DFT results

1. Cd₂Zn₄S₂TeSe₃ in Cm, No. 8, +1% strain applied along the [001] axis: PBEsol orientationally averaged effective hole mass (harmonic average) 0.227 m_0, ΔE vs. the undeformed cell 0.427 meV/atom, σ (uniaxial, tension positive) 0.652 GPa
2. Y₃Pd₂ in P4/mbm, No. 127, (1 0 0) face, thickness t = 11.5 Å: HSE06 theoretical band gap 0.00 eV
3. Ta₂Ge in Pnma, No. 62: r2SCAN intensity reflection coefficient at 450 nm 49 %, intensity reflection coefficient at 550 nm 53 %, intensity reflection coefficient at 633 nm 55 %, intensity reflection coefficient at 650 nm 55 %
4. Na2[B(OH)4]Cl in P4/nmm: r2SCAN bulk modulus 37 GPa
5. LuPd(110) deposited on SrGa₄(101): r2SCAN+rVV10 ideal work of separation 2.19 J m-2, minimum atom–atom distance between film and substrate 2.47 angstrom, Φ(LuPd) − Φ(SrGa₄) -0.95 eV
6. YPd₃S₄ in Pm-3n, No. 223: r2SCAN (remark: metallic, and in good metals electrons carry most of the heat) κ_e (Wiedemann–Franz, 300 K) 7.6 W m⁻¹ K⁻¹, bulk modulus divided by modulus of rigidity 4.11, longitudinal wave velocity 5.05 km s⁻¹, shear sound velocity 2.17 km s⁻¹, Debye sound velocity v_D 2.45 km s⁻¹, Debye temperature 275 K, minimum lattice contribution to the thermal conductivity 0.74 W m⁻¹ K⁻¹
7. Sc3Zr3IrTe2 in P-62m: r2SCAN Zr NQCC (absolute value) 26.7 MHz, highest pure quadrupole resonance frequency of zirconium 7.45 MHz, electric field gradient V_zz at Te -10.2 ×10²¹ V/m², tellurium electric field gradient (EFG) asymmetry parameter 0.00
8. Ta₂FeB₂ in P4/mbm, No. 127, (2 0 1) face, B-terminated, with Ta beneath: r2SCAN magnetization integrated within the sphere around each topmost Fe atom 2.23 μ_B
9. CrCl₃ in Pm-3m, No. 221: PBEsol+DMFT largest paramagnetic-state d-shell local moment at long times 4.854 μ_B, maximum equal-time d-shell moment 4.870 μ_B
10. Mg₂FeF₆ in P4₂/mnm, No. 136, at a temperature of 600 K: r2SCAN+U κ_L 5.0 W m⁻¹ K⁻¹, lattice contribution to thermal conductivity in the isotopically pure limit 5.0 W m⁻¹ K⁻¹, lattice thermal conductivity κ_L for 100 nm grains 4.4 W m⁻¹ K⁻¹, thermal diffusivity due to phonons 1.4 mm²/s, volumetric heat capacity at constant volume 3.48 MJ/(m³ K), anharmonic linewidth/frequency (heat-capacity-weighted, %) 4.1
11. Be4B on c-BN(001): r2SCAN with HSE06 band edges (remark: this method failed its lab check) Schottky barrier Φ_n 2.76 eV, Schottky barrier Φ_p 3.02 eV
12. Y₅Ir₄Sn in P4/mmm, No. 123: r2SCAN ρλ figure of merit along the worst transport axis 26.1 ×10⁻¹⁶ Ω m², degree of transport spin polarisation -6 %
13. Mn₂Pd₅Al in Pbam, No. 55: r2SCAN magnetic moment at the Mn site 4.16 μ_B, magnetic moment at the Al site -0.05 μ_B
14. In₃Al₂AsSb₄ in C2, No. 5, (1 0 0) face, thickness t = 9.9 Å: PET-OMAD-S+D3(BJ) (machine-learned potential) surface energy 0.85 J m-2
15. CsBeVTe₃ in P2₁/m, No. 11: r2SCAN+rVV10 electric field gradient V_zz at Cs -6.58 ×10²¹ V/m², cesium electric field gradient (EFG) asymmetry parameter 0.94, Cs NQCC (absolute value) 0.546 MHz, highest pure quadrupole resonance frequency of cesium 0.106 MHz, electric field gradient V_zz at Be -0.171 ×10²¹ V/m², beryllium electric field gradient (EFG) asymmetry parameter 0.04
16. MgVO₂ in R-3m, No. 166: HSE06 theoretical band gap 3.14 eV